monoclinic NaCdInBr₄ (space group P2₁/m); r2SCAN+rVV10; energy above hull (E_hull): 80 meV/atom; cohesive energy: 2.67 eV per atom; density: 4.30 g cm⁻³